Calculations on CuLaO2 (C2/m) with DFT (PBEsol) (remark: doubtful: it relaxed to a cell whose proportions differ from the given one's by over 8%) yield a unit cell volume of 141.8 Å³ and a number of atoms in the cell of 8. Calculations on L12-ordered Pt3Cu with PET-OMat-S (machine-learned potential) yield a unit cell volume (Z = 1) of 58.92 Å³.